Al2La2I in P63/mmc, #194 / r²SCAN+rVV10 / mean Bader basin volume (La) 26.5 Å³ / mean Bader basin volume (Al) 25.4 Å³ / mean Bader basin volume (I) 43.0 Å³
Ni7CoSi8 in P-1, #2 / r2SCAN / mean Bader basin volume (Co) 12.0 Å³ / mean Bader basin volume (Ni) 12.0 Å³ / mean Bader basin volume (Si) 11.7 Å³
AuLaN in P4/nmm, #129 / r2SCAN / mean Bader basin volume (La) 18.9 Å³ / mean Bader basin volume (Au) 22.2 Å³ / mean Bader basin volume (N) 14.1 Å³
LaGdO2Te in I4mm / r2SCAN / mean Bader basin volume (La) 19.9 Å³ / mean Bader basin volume (Gd) 16.5 Å³ / mean Bader basin volume (O) 13.4 Å³ / mean Bader basin volume (Te) 42.4 Å³